Simulation summary

| formula | symmetry | functional | remark | result |
|---|---|---|---|---|
| Cd2Hg2Zn4Se5S3 | Pm | DFT-PBEsol | - | cell volume 385.4 Å³; number of atoms in the cell 16 |
| Sr2SeS | No. 166 | HSEsol | - | conventional cell volume (hexagonal axes, 12 atoms) 338.8 Å³ |
| HfMo2PtS8 | No. 12 | DFT-HSE06 | - | volume of the unit cell 485.1 Å³; number of formula units Z 2 |
| CoCrB2O6 | No. 15 | r2SCAN+U | - | conventional cell volume (40 atoms) 332.0 Å³ |
| V2CoNi2Si4 | No. 156 | DFT-r2SCAN | - | unit cell volume 120.0 Å³; number of atoms in the cell 9 |
| Sc2InAl2N5 | No. 12 | PET-MAD-S 1.6+D3(BJ) (machine-learned potential) | - | unit cell volume 204.4 Å³; number of formula units Z 2 |
| rock-salt zirconium monophosphide | - | DFT (LDA) | - | unit cell volume 140.7 Å³; number of formula units Z 4 |
| stannite copper cadmium tin selenide | No. 121 | DFT-PBEsol | - | unit-cell volume (16 atoms) 385.3 Å³ |
| SrSi4O9 | No. 5 | DFT-PBEsol | - | cell volume (Z = 2) 306.1 Å³ |
| CSi2 | No. 164 | PET-OMAD-S (machine-learned potential) | - | unit cell volume 76.91 Å³; number of atoms in the cell 6; volume per atom 12.82 Å³ |
| VWRu | No. 129 | PET-OMat-S (machine-learned potential) | - | unit cell volume (Z = 2) 87.44 Å³ |
| Ti2CuB3 | Cmcm | DFT-r2SCAN | - | unit-cell volume (24 atoms) 231.4 Å³ |
| Mg2Hg3S5 | No. 166 | PET-OMat-S (machine-learned potential) | - | conventional cell volume (hexagonal axes) 608.0 Å³; number of formula units Z 3 |
| Mn2FeZnC | No. 123 | DFT-r2SCAN | - | unit cell volume (Z = 1) 59.75 Å³ |
| K3Ir2O6F3 | No. 167 | DFT-r2SCAN | - | volume of the unit cell (hexagonal axes) 1261 Å³; number of atoms in the cell 84 |
| Dy3Mg6Ge5 | No. 166 | DFT-r2SCAN | - | unit cell volume (hexagonal axes) 921.1 Å³; number of atoms in the cell 42; volume per atom 21.93 Å³ |
| SnTiO2Se | No. 25 | revPBE | doubtful: it relaxed to a cell whose proportions differ from the given one's by over 8% | conventional cell volume 99.50 Å³; number of formula units Z 1 |
| CoCuAl4 | No. 97 | DFT-PBEsol | - | unit-cell volume 167.2 Å³; number of formula units Z 2 |
| cadmium thiogallate (CdGa2S4) | - | HSE06+D3 | - | volume of the conventional unit cell (Z = 2) 305.6 Å³ |
| SnBiBr | No. 156 | r2SCAN+D3(BJ) | - | cell volume 101.7 Å³; number of atoms in the cell 3; volume per atom 33.91 Å³ |
| Rb2NbOCl5 | I4mm | r2SCAN+rVV10 | - | conventional cell volume (Z = 2) 476.1 Å³; volume per atom 26.45 Å³ |
| PbMg2S3 | No. 156 | DFT (LDA) | - | cell volume V 150.2 Å³; number of formula units Z 1; volume per atom 25.04 Å³ |
| YNiInSi2 | No. 119 | mBEEF | - | volume of the conventional unit cell (10 atoms) 174.1 Å³ |
| GeSiO4 | No. 82 | DFT-HSE06 | - | cell volume 189.2 Å³; number of formula units Z 2 |
| SrCaZnTe3 | No. 63 | DFT-HSE06 | - | volume of the conventional unit cell 774.0 Å³; number of atoms in the cell 24 |
| Ni2In3 | No. 164 | DFT-PBE | - | conventional cell volume 91.32 Å³; number of atoms in the cell 5 |
| In4GaTe5 | No. 71 | DFT-r2SCAN | - | unit-cell volume 586.7 Å³; number of atoms in the cell 20; volume per atom 29.34 Å³ |
| Ta3Pd | No. 223 | HISS+SOC | - | volume of the unit cell (Z = 2) 137.0 Å³ |
| gupeiite (triiron silicide) | - | SevenNet-l3i5 (machine-learned potential) | - | cell volume 175.9 Å³; number of formula units Z 4; volume per atom 10.99 Å³ |
| cinnabar-type cadmium telluride | - | Stillinger-Weber (force field) | - | unit cell volume 195.0 Å³; number of atoms in the cell 6 |
| BaIn2O4 | No. 194 | r2SCANh | - | unit cell volume 235.5 Å³; number of atoms in the cell 14; volume per atom 16.82 Å³ |
| Ta3NbRu4 | No. 44 | DFT-r2SCAN | - | cell volume 251.9 Å³; number of formula units Z 2; volume per atom 15.74 Å³ |